Task: estimate the r2SCAN result for ZnP2 [Pna21].
Answer: stiffness coefficient c44 66.7 GPa, stiffness coefficient c55 49.2 GPa and stiffness coefficient c66 48.8 GPa

Task: estimate the r²SCAN+rVV10 result for C5H6O4S3 [C2/c].
Answer: stiffness coefficient c46 -3.0 GPa

Q: What does r2SCAN give for Sc2IrIn8 [P4/mmm]?
A: The stiffness coefficient c11 is 129 GPa, the stiffness coefficient c12 is 45.0 GPa, the stiffness coefficient c13 is 55.3 GPa, the stiffness coefficient c33 is 122 GPa, the stiffness coefficient c44 is 24.7 GPa and the stiffness coefficient c66 is 23.7 GPa.

Q: What does r2SCAN give for Ti2Co2Ir2ZnIn [P-4m2]?
A: The stiffness coefficient c11 is 318 GPa, the stiffness coefficient c12 is 88.3 GPa, the stiffness coefficient c13 is 166 GPa, the stiffness coefficient c33 is 246 GPa, the stiffness coefficient c44 is 107 GPa and the stiffness coefficient c66 is 41.4 GPa.

Q: What does r²SCAN+U give for MnV3Sb2(PO4)6 [P1]?
A: The stiffness coefficient c24 is -2.1 GPa, the stiffness coefficient c25 is -2.8 GPa, the stiffness coefficient c26 is -1.7 GPa, the stiffness coefficient c34 is 0.0 GPa, the stiffness coefficient c35 is -2.3 GPa and the stiffness coefficient c36 is 0.0 GPa.

Q: What does r2SCAN give for PdPtCu6 [P4/mmm]?
A: The stiffness coefficient c11 is 222 GPa, the stiffness coefficient c12 is 159 GPa, the stiffness coefficient c13 is 158 GPa, the stiffness coefficient c33 is 221 GPa, the stiffness coefficient c44 is 84.9 GPa and the stiffness coefficient c66 is 86.5 GPa.

Task: estimate the r²SCAN+rVV10 result for C8H6Br4 [P-1].
Answer: stiffness coefficient c24 -3.3 GPa, stiffness coefficient c25 0.6 GPa, stiffness coefficient c26 -0.6 GPa, stiffness coefficient c34 3.0 GPa, stiffness coefficient c35 0.3 GPa and stiffness coefficient c36 0.5 GPa

Q: What does r2SCAN give for LaMnNi4 [Cmmm]?
A: The stiffness coefficient c11 is 193 GPa, the stiffness coefficient c12 is 95.9 GPa, the stiffness coefficient c13 is 93.1 GPa, the stiffness coefficient c22 is 192 GPa, the stiffness coefficient c23 is 78.5 GPa and the stiffness coefficient c33 is 233 GPa.